When Mg3Si2 in P4/mbm is calculated with DFT (r2SCAN), the 400–700 nm absorption cross section per volume of a sphere in water in the small-particle limit is 13 μm²/μm³ and the 700–1350 nm absorption cross section per volume of a sphere in water in the small-particle limit is 4.3 μm²/μm³. When AcPaNi2Si2 in P-3m1 is calculated with DFT (r2SCAN), the 400–700 nm absorption cross section per volume of a sphere in water in the small-particle limit is 16 μm²/μm³ and the 700–1350 nm absorption cross section per volume of a sphere in water in the small-particle limit is 5.0 μm²/μm³. We ran DFT (r2SCAN) on YMgGa2 in P4/mmm and found that its 400–700 nm absorption cross section per volume of a sphere in water in the small-particle limit is 13 μm²/μm³ and its 700–1350 nm absorption cross section per volume of a sphere in water in the small-particle limit is 4.4 μm²/μm³. We ran DFT (r2SCAN) on SrCuSi in P-6m2 and found that its 400–700 nm absorption cross section per volume of a sphere in water in the small-particle limit is 39 μm²/μm³ and its 700–1350 nm absorption cross section per volume of a sphere in water in the small-particle limit is 2.9 μm²/μm³. When Sc2MoRu5B2 in P4/mbm is calculated with DFT (r2SCAN), the 400–700 nm absorption cross section per volume of a sphere in water in the small-particle limit is 8.0 μm²/μm³ and the 700–1350 nm absorption cross section per volume of a sphere in water in the small-particle limit is 3.8 μm²/μm³. When BaZn2Ga2 in P4/nmm is calculated with DFT (r2SCAN), the 400–700 nm absorption cross section per volume of a sphere in water in the small-particle limit is 16 μm²/μm³ and the 700–1350 nm absorption cross section per volume of a sphere in water in the small-particle limit is 6.4 μm²/μm³. When Y2AgAl in Pmma is calculated with DFT (r2SCAN), the 400–700 nm absorption cross section per volume of a sphere in water in the small-particle limit is 17 μm²/μm³ and the 700–1350 nm absorption cross section per volume of a sphere in water in the small-particle limit is 5.6 μm²/μm³. We ran DFT (r2SCAN) on Mg3In4Al in I4/mmm and found that its 400–700 nm absorption cross section per volume of a sphere in water in the small-particle limit is 4.4 μm²/μm³ and its 700–1350 nm absorption cross section per volume of a sphere in water in the small-particle limit is 1.4 μm²/μm³. When Ni2InP in Pmmn is calculated with DFT (r2SCAN), the 400–700 nm absorption cross section per volume of a sphere in water in the small-particle limit is 16 μm²/μm³ and the 700–1350 nm absorption cross section per volume of a sphere in water in the small-particle limit is 5.7 μm²/μm³. We ran DFT (r2SCAN) on Ca3PtAl3Si2 in P-62m and found that its 400–700 nm absorption cross section per volume of a sphere in water in the small-particle limit is 14 μm²/μm³ and its 700–1350 nm absorption cross section per volume of a sphere in water in the small-particle limit is 3.6 μm²/μm³. We ran DFT (r2SCAN) on Y4AlGe4 in C2/m and found that its 400–700 nm absorption cross section per volume of a sphere in water in the small-particle limit is 13 μm²/μm³ and its 700–1350 nm absorption cross section per volume of a sphere in water in the small-particle limit is 6.4 μm²/μm³. When AuIn2Ga in R3m is calculated with DFT (r2SCAN), the 400–700 nm absorption cross section per volume of a sphere in water in the small-particle limit is 9.9 μm²/μm³ and the 700–1350 nm absorption cross section per volume of a sphere in water in the small-particle limit is 2.1 μm²/μm³. When Sc2MgAu4Ga in R-3m is calculated with DFT (r2SCAN), the 400–700 nm absorption cross section per volume of a sphere in water in the small-particle limit is 23 μm²/μm³ and the 700–1350 nm absorption cross section per volume of a sphere in water in the small-particle limit is 4.0 μm²/μm³. When YPd5As2 in Immm is calculated with DFT (r2SCAN), the 400–700 nm absorption cross section per volume of a sphere in water in the small-particle limit is 20 μm²/μm³ and the 700–1350 nm absorption cross section per volume of a sphere in water in the small-particle limit is 6.1 μm²/μm³. We ran r2SCAN+rVV10 on C26H22N6S8 in P-1 and found that its 400–700 nm absorption cross section per volume of a sphere in water in the small-particle limit is 5.8 μm²/μm³ and its 700–1350 nm absorption cross section per volume of a sphere in water in the small-particle limit is 2.8 μm²/μm³. We ran DFT (r2SCAN) on Sc2MgPt4Ga in P4/mmm and found that its 400–700 nm absorption cross section per volume of a sphere in water in the small-particle limit is 26 μm²/μm³ and its 700–1350 nm absorption cross section per volume of a sphere in water in the small-particle limit is 3.0 μm²/μm³.